DFT results

crystal & space group & functional & result \\
\hline
TlIrO3 & #148 & r²SCAN & planar-surface αs 64 %; −ε1/ε2 at 633 nm 0.00; 633 nm reflectivity 25 %; visible light transmittance of a film 10 nm thick 71 % \\
BaPb2Sb & #123 & r²SCAN+rVV10 & planar-surface αs 26 %; −ε1/ε2 at 532 nm 1.05; 532 nm reflectivity 72 %; visible light transmittance of a film 10 nm thick 23 %; polarization contrast in reflectance at 532 nm 3 points \\